Computed values

r²SCAN+rVV10 shifted to the HSE06 gap predicts that Cs$_2$Li$_2$SnBr$_6$ (C2/m) has a RI at 589 nm (vibration direction 8° from a) of 1.87, an index of refraction along b at a wavelength of 589 nm of 1.89 and an index of refraction at 589 nm almost perpendicular to the ab-plane of 1.92.
r²SCAN+rVV10 shifted to the HSE06 gap predicts that C$_4$H$_{12}$N$_4$O$_7$Zn (P$\bar{1}$) has a n(589 nm) at 45° from c of 1.61, a refractive index at 589 nm in another direction 45° from the c axis of 1.62 and a refractive index at 589 nm for light polarized at 31° to b of 1.69.
r²SCAN shifted to the HSE06 gap gives Ba$_2$GdNbO$_6$ (barium gadolinium niobate) (I4/m) an ordinary refractive index at 589 nm of 2.11 and a refractive index for 589 nm light polarised parallel to the c-axis of 2.12.
r²SCAN shifted to the HSE06 gap predicts that FrEuO2 (P63/mmc) has an ordinary refractive index at 589 nm of 2.05 and a refractive index for 589 nm light polarised parallel to the c-axis of 1.92.
r²SCAN shifted to the HSE06 gap predicts that ordered Na$_{0.5}$Li$_{0.5}$CdF$_3$ (R3) has an ordinary refractive index at 589 nm of 1.50 and a refractive index for 589 nm light polarised parallel to the c-axis of 1.49.
r²SCAN shifted to the HSE06 gap predicts that RaAl2As2O7 (R32) has an ordinary refractive index at 589 nm of 1.76 and a refractive index for 589 nm light polarised parallel to the c-axis of 1.70.
r²SCAN shifted to the HSE06 gap predicts that K$_3$Zn$_2$HF$_6$ (I4/mmm) has an ordinary refractive index at 589 nm of 1.50 and a refractive index for 589 nm light polarised parallel to the c-axis of 1.55.
r²SCAN+rVV10 shifted to the HSE06 gap gives LaSbS$_2$Br$_2$ (P2$_1$/c) an index of refraction along b at a wavelength of 589 nm of 2.52, a n(589 nm) at 5° from c of 2.53 and a refractive index n for 589 nm light polarised nearly normal to the b–c plane of 2.59.
r²SCAN+rVV10 shifted to the HSE06 gap gives SrAu$_2$SnSe$_4$ (I222) a n$_a$(589 nm) of 3.39, an index of refraction along b at a wavelength of 589 nm of 2.88 and a refractive index for 589 nm light polarised parallel to the c-axis of 3.39.
r²SCAN+U+rVV10 shifted to the HSE06 gap predicts that Ti$_3$SIBr$_6$ (P3m1) has an ordinary refractive index at 589 nm of 2.56 and a refractive index for 589 nm light polarised parallel to the c-axis of 2.23.
r²SCAN+U shifted to the HSE06 gap predicts that FeVO$_4$ (iron vanadate) (Cmcm) has a n$_a$(589 nm) of 2.28, an index of refraction along b at a wavelength of 589 nm of 2.36 and a refractive index for 589 nm light polarised parallel to the c-axis of 2.35.
r²SCAN+U+rVV10 shifted to the HSE06 gap predicts that TiI2Cl (Cmcm) has a n$_a$(589 nm) of 2.46, an index of refraction along b at a wavelength of 589 nm of 2.23 and a refractive index for 589 nm light polarised parallel to the c-axis of 2.57.
r²SCAN+rVV10 shifted to the HSE06 gap predicts that C10H12N2O6SZn (C2/c) has a n(589 nm) at 6° from c of 1.57, an index of refraction along b at a wavelength of 589 nm of 1.83 and a refractive index n for 589 nm light polarised nearly normal to the b–c plane of 2.00.
r²SCAN+U shifted to the HSE06 gap gives FeAs$_2$O$_6$ (C2/m) a n(589 nm) at 11° from c of 1.94, an index of refraction along b at a wavelength of 589 nm of 2.02 and a RI at 589 nm (vibration direction 11° from a) of 2.02.
r²SCAN+rVV10 shifted to the HSE06 gap gives Na$_2$AgSbCl$_8$ (P2/m) an index of refraction along b at a wavelength of 589 nm of 1.79, a RI at 589 nm (vibration direction 40° from a) of 1.84 and a n(589 nm) at 36° from c of 1.91.
r²SCAN shifted to the HSE06 gap predicts that LuAgSe$_2$ (P$\bar{3}$m1) has an ordinary refractive index at 589 nm of 3.12 and a refractive index for 589 nm light polarised parallel to the c-axis of 3.10.